Simulation summary

r²SCANh gives spodumene (LiAlSi2O6) a volume of the unit cell of 386.8 Å³ and a number of atoms in the cell of 40.
PET-MAD-S 1.6+D3(BJ) (machine-learned potential) gives TiSn2S4Se2 (Cm) a volume of the conventional unit cell of 416.0 Å³ and a number of atoms in the cell of 18.
vdW-DF2 predicts that ordered ZnSnSe1.5Te0.5 (Cm) has a unit cell volume (16 atoms) of 535.1 Å³ and a volume per atom of 33.45 Å³.
MACE-MPA-0 (machine-learned potential) gives platinum ditelluride (P-3m1) a unit cell volume (Z = 1) of 78.31 Å³.